r2SCAN predicts that rock salt ZrN in Fm-3m, #225 has a phonon-limited resistivity at 300 K of 14.5 μΩ cm. In the lab, it shows a resistivity of 13.6 μΩ cm (NaCl type, 298 K).
PBEsol gives NbGeSb in P4/nmm, #129 a phonon-limited resistivity at 300 K of 36.5 μΩ cm.